According to r2SCAN, Sc6Ir5Ag (space group Immm) has a plasma frequency of 3.79 eV, a rms Fermi velocity of 5.00 ×10⁵ m/s, a resistivity times mean free path of 18.0 ×10⁻¹⁶ Ω m², a lowest plasma frequency of 2.83 eV, a highest plasma frequency of 4.24 eV and a resistivity times mean free path along best axis of 14.9 ×10⁻¹⁶ Ω m².